Q: What does DFT-r2SCAN give for CsAtF₂ (R3̄m) (remark: elastically unstable)?
A: The elastic constant C11 is 19.1 GPa, the elastic constant C12 is 10.5 GPa, the elastic constant C13 is 11.5 GPa, the elastic constant C33 is 17.8 GPa, the elastic constant C44 is -0.7 GPa and the elastic constant C14 is -0.2 GPa.

Q: What does DFT-r2SCAN give for La2AuGe (P21/m)?
A: The elastic constant C46 is 4.8 GPa.

Task: estimate the DFT-r2SCAN result for ZrRhSb (F4̄3m).
Answer: elastic constant C11 238 GPa, elastic constant C12 105 GPa and elastic constant C44 71.2 GPa

Task: estimate the DFT-r2SCAN result for Ca2Pt4AlGe3 (P-4m2) (remark: elastically unstable).
Answer: elastic constant C11 148 GPa, elastic constant C12 74.3 GPa, elastic constant C13 116 GPa, elastic constant C33 190 GPa, elastic constant C44 45.7 GPa and elastic constant C66 -11.5 GPa

Task: estimate the DFT-r2SCAN result for SrAgZn₂Ge (Imm2).
Answer: elastic constant C44 33.3 GPa, elastic constant C55 31.7 GPa and elastic constant C66 20.2 GPa

Task: estimate the DFT-r2SCAN result for MnFe₂ (C2/m).
Answer: elastic constant C44 86.7 GPa, elastic constant C55 59.0 GPa, elastic constant C66 88.6 GPa, elastic constant C15 -22.2 GPa, elastic constant C25 3.8 GPa and elastic constant C35 25.7 GPa

Q: What does r²SCAN+rVV10 give for NbSbF10 (P-1)?
A: The elastic constant C24 is -0.5 GPa, the elastic constant C25 is -3.4 GPa, the elastic constant C26 is 0.1 GPa, the elastic constant C34 is 1.3 GPa, the elastic constant C35 is 2.1 GPa and the elastic constant C36 is 1.1 GPa.

Task: estimate the r²SCAN+U and HSE06 result for SrLaFeSnO₆ (Pc).
Answer: elastic constant C11 284 GPa, elastic constant C12 116 GPa, elastic constant C13 130 GPa, elastic constant C22 255 GPa, elastic constant C23 109 GPa and elastic constant C33 268 GPa

Q: What does DFT-r2SCAN give for ZrRu₄Sn₃ (I4/mmm)?
A: The elastic constant C11 is 312 GPa, the elastic constant C12 is 151 GPa, the elastic constant C13 is 134 GPa, the elastic constant C33 is 333 GPa, the elastic constant C44 is 79.1 GPa and the elastic constant C66 is 95.9 GPa.

Q: What does DFT-r2SCAN give for Ba5LaO6 (C2/m)?
A: The elastic constant C46 is 2.2 GPa.

Q: What does DFT-r2SCAN give for Mo₅C₂ (C2/c)?
A: The elastic constant C44 is 155 GPa, the elastic constant C55 is 112 GPa, the elastic constant C66 is 117 GPa, the elastic constant C15 is 22.7 GPa, the elastic constant C25 is 0.5 GPa and the elastic constant C35 is -22.4 GPa.

Q: What does DFT-r2SCAN give for Ti₄TaN₄ (I4/m)?
A: The elastic constant C16 is 25.5 GPa.